* ClO₈Pb₂Se₂V in P2₁: LDA volume of the conventional unit cell 413.4 Å³, number of atoms in the cell 28, volume per atom 14.77 Å³